Computed values

At the r2SCAN + spin-orbit coupling level, SnCdCu$_2$Se$_2$S$_2$ (Fmm2) (remark: The undoped crystal's own electrons and holes change the coefficient by 10 μV/K or more up to 10¹⁸ per cm³ at 300 K, up to 10¹⁹ at 600 K and up to 10²⁰ at 900 K, and the second set's often at heavier doping and lower temperature too. Those values, of which some even have their sign reversed, hang on the gap, and on giving electrons and holes the same relaxation time. r2SCAN usually makes a gap too narrow. HSE06 gives these bands a gap of 0.82 eV) shows a undoped Seebeck coefficient (c, 300 K) of -258 μV/K, a undoped Seebeck coefficient (c, 600 K) of -134 μV/K and a undoped Seebeck coefficient (c, 900 K) of -103 μV/K.
According to r2SCAN, Al$_3$Ag$_2$Y$_2$ (C2/m) has a width of hyperbolic range of 0.00 eV and a mean interband ε2 from 800 to 2500 nm of 40.
At the r2SCAN + spin-orbit coupling level, enargite-type Cu$_3$PSe$_4$ (remark: The undoped crystal's own electrons and holes change the coefficient by 10 μV/K or more up to 10¹⁹ per cm³ at 600 K and up to 10²⁰ at 900 K, and the second set's often at heavier doping and lower temperature too. Those values, of which some even have their sign reversed, hang on the gap, and on giving electrons and holes the same relaxation time. r2SCAN usually makes a gap too narrow. HSE06 gives these bands a gap of 1.02 eV) shows a undoped Seebeck coefficient (c, 300 K) of -453 μV/K, a undoped Seebeck coefficient (c, 600 K) of -176 μV/K and a undoped Seebeck coefficient (c, 900 K) of -53 μV/K.
At the r2SCAN level, PdIr$_3$Hf$_4$ (Pm) shows an elastic constant (C46) of -0.3 GPa.